Calculated properties

| compound | space group | measured | functional | remark | result |
|---|---|---|---|---|---|
| Ba2AlTaO6 | Fm-3m | - | r²SCAN | - | upper limit of the phonon spectrum 782 cm-1; phonon band centre 334 cm-1; Debye temperature θ_D from the average phonon frequency 641 K; width of the largest phonon bandgap 83 cm-1; zero-point energy 62.1 meV atom⁻¹; c_V(298 K) 0.340 kJ/(kg K) |
| InGa3O6 | P-1 | - | r²SCAN | - | upper limit of the phonon spectrum 788 cm-1; highest zone-center longitudinal optical phonon frequency 779 cm-1; phonon band centre 376 cm-1; Debye temperature θ_D from the average phonon frequency 721 K; width of the largest phonon bandgap 0 cm-1; zero-point energy 69.9 meV atom⁻¹ |
| Pt2CrSe6 | C2/m | - | r²SCAN+rVV10 | - | upper limit of the phonon spectrum 256 cm-1; phonon band centre 161 cm-1; Debye temperature θ_D from the average phonon frequency 309 K; width of the largest phonon bandgap 9 cm-1; zero-point energy 29.9 meV atom⁻¹; c_V(298 K) 0.232 kJ/(kg K) |
| BaGd2S4 | No. 62 | - | r²SCAN+rVV10 | - | upper limit of the phonon spectrum 327 cm-1; phonon band centre 169 cm-1; Debye temperature θ_D from the average phonon frequency 324 K; width of the largest phonon bandgap 16 cm-1; zero-point energy 31.4 meV atom⁻¹; c_V(298 K) 0.282 kJ/(kg K) |
| oP10-CrB4 | - | - | r²SCAN | - | upper limit of the phonon spectrum 951 cm-1; phonon band centre 584 cm-1; Debye temperature θ_D from the average phonon frequency 1119 K; width of the largest phonon bandgap 73 cm-1; zero-point energy 108.5 meV atom⁻¹; c_V(298 K) 0.717 kJ/(kg K) |
| Mn5CrO12 | No. 12 | - | r²SCAN+U+rVV10 | - | upper limit of the phonon spectrum 693 cm-1; highest zone-center longitudinal optical phonon frequency 689 cm-1; phonon band centre 440 cm-1; Debye temperature θ_D from the average phonon frequency 843 K; width of the largest phonon bandgap 0 cm-1; zero-point energy 81.8 meV atom⁻¹ |
| MnTiO3 | Cmcm | - | r²SCAN+U | - | upper limit of the phonon spectrum 997 cm-1; highest zone-center longitudinal optical phonon frequency 996 cm-1; phonon band centre 362 cm-1; Debye temperature θ_D from the average phonon frequency 694 K; width of the largest phonon bandgap 196 cm-1; zero-point energy 67.3 meV atom⁻¹ |
| NdPd2Si2 | No. 139 | - | r²SCAN | - | upper limit of the phonon spectrum 401 cm-1; phonon band centre 184 cm-1; Debye temperature θ_D from the average phonon frequency 354 K; width of the largest phonon bandgap 83 cm-1; zero-point energy 34.3 meV atom⁻¹; c_V(298 K) 0.279 kJ/(kg K) |
| ScNbS4 | No. 12 | - | r²SCAN+rVV10 | has imaginary modes; may be too low, without LO-TO splitting | upper limit of the phonon spectrum 377 cm-1 |
| BaMn2O4 | No. 11 | - | r²SCAN+U | - | upper limit of the phonon spectrum 689 cm-1; highest zone-center longitudinal optical phonon frequency 680 cm-1; phonon band centre 324 cm-1; Debye temperature θ_D from the average phonon frequency 622 K; width of the largest phonon bandgap 0 cm-1; zero-point energy 60.3 meV atom⁻¹ |
| BaZr2F11 | No. 72 | - | r²SCAN | has imaginary modes; may be too low, without LO-TO splitting | upper limit of the phonon spectrum 590 cm-1 |
| CrGeTe3 | No. 148 | - | r²SCAN+rVV10 | may be too low, without LO-TO splitting | upper limit of the phonon spectrum 295 cm-1 |
| HgZn3O4 | No. 31 | - | r²SCAN | may be too low, without LO-TO splitting | upper limit of the phonon spectrum 551 cm-1 |
| Mg3Mn2O8 | No. 64 | - | r²SCAN+U | - | upper limit of the phonon spectrum 909 cm-1; highest zone-center longitudinal optical phonon frequency 902 cm-1; phonon band centre 406 cm-1; Debye temperature θ_D from the average phonon frequency 778 K; width of the largest phonon bandgap 124 cm-1; zero-point energy 75.5 meV atom⁻¹ |
| Cs2S3 | Cmc21 | - | r²SCAN+rVV10 | - | upper limit of the phonon spectrum 466 cm-1; highest zone-center longitudinal optical phonon frequency 466 cm-1; phonon band centre 146 cm-1; Debye temperature θ_D from the average phonon frequency 280 K; width of the largest phonon bandgap 205 cm-1; zero-point energy 27.2 meV atom⁻¹ |
| AlV3O9 | No. 15 | - | r²SCAN | - | upper limit of the phonon spectrum 1067 cm-1; highest zone-center longitudinal optical phonon frequency 1067 cm-1; phonon band centre 432 cm-1; Debye temperature θ_D from the average phonon frequency 829 K; width of the largest phonon bandgap 104 cm-1; zero-point energy 80.4 meV atom⁻¹ |
| Pt2Al | No. 62 | - | r²SCAN | - | upper limit of the phonon spectrum 345 cm-1; phonon band centre 166 cm-1; Debye temperature θ_D from the average phonon frequency 317 K; width of the largest phonon bandgap 45 cm-1; zero-point energy 30.8 meV atom⁻¹; c_V(298 K) 0.168 kJ/(kg K) |
| ThWO4(TeO3) | No. 14 | - | r²SCAN | - | upper limit of the phonon spectrum 992 cm-1; highest zone-center longitudinal optical phonon frequency 919 cm-1; phonon band centre 359 cm-1; Debye temperature θ_D from the average phonon frequency 688 K; width of the largest phonon bandgap 36 cm-1; zero-point energy 66.7 meV atom⁻¹ |
| Mg15ZnO16 | No. 123 | - | r²SCAN | - | upper limit of the phonon spectrum 711 cm-1; highest zone-center longitudinal optical phonon frequency 711 cm-1; phonon band centre 393 cm-1; Debye temperature θ_D from the average phonon frequency 754 K; width of the largest phonon bandgap 0 cm-1; zero-point energy 73.1 meV atom⁻¹ |
| NiMn4O8 | No. 12 | - | r²SCAN+U | - | upper limit of the phonon spectrum 688 cm-1; highest zone-center longitudinal optical phonon frequency 677 cm-1; phonon band centre 405 cm-1; Debye temperature θ_D from the average phonon frequency 777 K; width of the largest phonon bandgap 0 cm-1; zero-point energy 75.3 meV atom⁻¹ |
| 8H-ZnS | - | ZnS (zincblende, F-43m): Debye temperature = 315 K | r²SCAN | - | upper limit of the phonon spectrum 343 cm-1; phonon band centre 214 cm-1; Debye temperature θ_D from the average phonon frequency 411 K; width of the largest phonon bandgap 64 cm-1; zero-point energy 39.8 meV atom⁻¹; c_V(298 K) 0.461 kJ/(kg K) |
| Li3As | P63/mmc | - | r²SCAN | - | upper limit of the phonon spectrum 499 cm-1; phonon band centre 270 cm-1; Debye temperature θ_D from the average phonon frequency 518 K; width of the largest phonon bandgap 0 cm-1; zero-point energy 50.3 meV atom⁻¹; c_V(298 K) 0.888 kJ/(kg K) |
| Rb6AlSb3 | P21/m | - | r²SCAN+rVV10 | - | upper limit of the phonon spectrum 339 cm-1; highest zone-center longitudinal optical phonon frequency 339 cm-1; phonon band centre 88 cm-1; Debye temperature θ_D from the average phonon frequency 168 K; width of the largest phonon bandgap 109 cm-1; zero-point energy 16.3 meV atom⁻¹ |
| Cu4ZrTe4 | No. 121 | - | r²SCAN+rVV10 | - | upper limit of the phonon spectrum 260 cm-1; highest zone-center longitudinal optical phonon frequency 257 cm-1; phonon band centre 129 cm-1; Debye temperature θ_D from the average phonon frequency 248 K; width of the largest phonon bandgap 48 cm-1; zero-point energy 24.0 meV atom⁻¹ |